First-principles data

## RbB3O5 (C2/c)
r²SCAN results
density: 3.37 g/cm³
energy above competing phases: 11 meV/atom
cohesive energy: 6.30 eV/atom

## Li₈Bi₂O₇ (Cm)
r²SCAN results
density: 4.80 g/cm³
energy above competing phases: 39 meV/atom
cohesive energy: 3.96 eV/atom

## zincblende mercury telluride
r²SCAN results
density: 7.68 g/cm³
energy above competing phases: -198 meV/atom
cohesive energy: 1.57 eV/atom
states at Fermi level: 0.005 per eV per atom
lab value: density 8.17 g/cm³, cohesive energy 71.7 kcal/mol

## BN (boron nitride) (Immm)
r2SCAN+rVV10 results
density: 2.97 g/cm³
energy above competing phases: 178 meV/atom
cohesive energy: 6.78 eV/atom
lab value: BN (hexagonal B12): density 2.25 g/cm³ (X-ray density); BN (phase not stated): cohesive energy 1299 kJ/mol (heats of formation)

## Cr₅ReB₃ (Ima2)
r²SCAN results
density: 9.13 g/cm³
energy above competing phases: 44 meV/atom
cohesive energy: 5.08 eV/atom
states at Fermi level: 0.70 per eV per atom

## RuCuBe₂ (Fm3̄m)
r²SCAN results
density: 7.61 g/cm³
energy above competing phases: 71 meV/atom
cohesive energy: 4.70 eV/atom
states at Fermi level: 0.26 per eV per atom

## Sr4Mn3O9 (I4mm)
r2SCAN+U results
density: 5.38 g/cm³
energy above competing phases: 26 meV/atom

## BaOsO3 (R-3m)
PBE results
density: 8.72 g/cm³
cohesive energy: 5.66 eV/atom
states at Fermi level: 0.36 per eV per atom

## MgMnS2 (Pnnm)
r2SCAN+rVV10 results
density: 3.43 g/cm³
energy above competing phases: 37 meV/atom
cohesive energy: 4.22 eV/atom

## ilmenite-type NiMnO₃
r²SCAN results
density: 5.78 g/cm³
energy above competing phases: -54 meV/atom
cohesive energy: 5.03 eV/atom

## K₂CaCu₃Sb₃ (P6₃/mcm)
r²SCAN results
density: 4.61 g/cm³
energy above competing phases: 110 meV/atom
cohesive energy: 2.98 eV/atom
states at Fermi level: 0.34 per eV per atom

## KMnCrF6 (F-43m)
r2SCAN+U results
density: 3.33 g/cm³
energy above competing phases: -5 meV/atom
lab value: KMnCrF6 (tetragonal): density 3.377 g/cm³ (X-ray density)

## cristobalite-type boron arsenate (I4̄)
r²SCAN results
density: 3.63 g/cm³
energy above competing phases: -60 meV/atom
cohesive energy: 5.23 eV/atom
lab value: density 3.64 g/cm³ (tetragonal, 298 K)

## B2 cesium fluoride
r²SCAN results
density: 5.25 g/cm³
cohesive energy: 3.56 eV/atom
lab value: CsF (Fm-3m): density 4.64 g/cm³ (single crystal), cohesive energy 164.5 kcal/mol

## MgBeI₄ (P4̄2c)
r2SCAN+rVV10 results
density: 4.10 g/cm³
energy above competing phases: 45 meV/atom
cohesive energy: 2.81 eV/atom

## BaNi₂Si₄ (I4/mmm)
r²SCAN results
density: 4.52 g/cm³
energy above competing phases: 160 meV/atom
cohesive energy: 4.59 eV/atom
states at Fermi level: 0.48 per eV per atom

## K₂S (potassium sulfide) (Pnma)
r2SCAN+rVV10 results
density: 2.05 g/cm³
energy above competing phases: 7 meV/atom
cohesive energy: 2.90 eV/atom
lab value: K2S (C1 (antifluorite), Fm-3m): density 1.805 g/cm³; K2S (Fm-3m): cohesive energy 2.89 eV per atom (heats of formation)

## MnFeF6 (P2/c)
r2SCAN+U results
density: 3.71 g/cm³

## LuCuGe (P6₃mc)
PBE results
density: 9.53 g/cm³
energy above competing phases: -56 meV/atom
cohesive energy: 4.45 eV/atom
states at Fermi level: 0.15 per eV per atom

## Y2Pt2Sn (P4/mbm)
PBE results
density: 10.23 g/cm³
energy above competing phases: 34 meV/atom
cohesive energy: 5.65 eV/atom
states at Fermi level: 0.46 per eV per atom

## LiLaAsH (P6̄m2)
PBE results
density: 5.47 g/cm³
energy above competing phases: -63 meV/atom
cohesive energy: 3.82 eV/atom

## TcNiSi (Pnma)
r²SCAN results
density: 8.47 g/cm³
cohesive energy: 5.68 eV/atom
states at Fermi level: 0.603 per eV per atom

## Rb₄YCr₂F₁₂ (I4₁md)
r2SCAN+U results
density: 3.99 g/cm³
energy above competing phases: 69 meV/atom

## Ni5I2O12 (P1)
r2SCAN+rVV10 results
density: 6.13 g/cm³
energy above competing phases: 72 meV/atom
cohesive energy: 4.04 eV/atom

## Np₂AsPo (R3̄m)
PBE results
density: 10.82 g/cm³
cohesive energy: 4.41 eV/atom
states at Fermi level: 1.85 per eV per atom

## Mn₆BeB₂ (I4/mcm)
r²SCAN results
density: 6.83 g/cm³
energy above competing phases: 48 meV/atom
cohesive energy: 4.15 eV/atom
states at Fermi level: 0.61 per eV per atom

## Cs2AgTaS4 (C2)
r2SCAN+rVV10 results
density: 4.49 g/cm³
energy above competing phases: 5 meV/atom
cohesive energy: 4.42 eV/atom

## Ge2Sb2Se5 (P-3m1)
optB86b-vdW results
density: 5.71 g/cm³
states at Fermi level: 0.127 per eV per atom

## HoCu₂Ge₂ (I4/mmm)
r²SCAN results
density: 8.81 g/cm³
energy above competing phases: -33 meV/atom
states at Fermi level: 0.21 per eV per atom

## Li2BeF4 (R-3)
r2SCAN+rVV10 results
density: 2.20 g/cm³
energy above competing phases: 12 meV/atom
cohesive energy: 4.86 eV/atom

## CdTe (cadmium telluride)
r²SCAN results
density: 5.65 g/cm³
energy above competing phases: -333 meV/atom
cohesive energy: 2.24 eV/atom
lab value: density 5.854 g/cm³ (zincblende), cohesive energy 2.08 eV per atom (zincblende)

## La7As8 (R-3)
r²SCAN results
density: 5.80 g/cm³
energy above competing phases: 177 meV/atom
cohesive energy: 4.91 eV/atom
states at Fermi level: 0.48 per eV per atom